1. trigonal Y2N in P-3m1: r2SCAN+rVV10 volume per atom 20.9 Å³ per atom
2. orthorhombic GaFeF5 in Immm: r2SCAN+U volume per atom 12.7 Å³ per atom
3. orthorhombic Pd4Ba3As4 in Pmmm: r2SCAN volume per atom 23.6 Å³ per atom
4. Li4PdPuO6 in C2: r2SCAN volume per atom 10.1 Å³ per atom
5. tetragonal Fe2Nb3 in P4/mmm: r2SCAN volume per atom 15.4 Å³ per atom
6. orthorhombic FeGe2 in Pmmm: r2SCAN volume per atom 15.3 Å³ per atom
7. triclinic TlNaS3 in P-1: r2SCAN+rVV10 volume per atom 24.2 Å³ per atom
8. Rb2KInI4 in P2/m: LAK volume per atom 47.8 Å³ per atom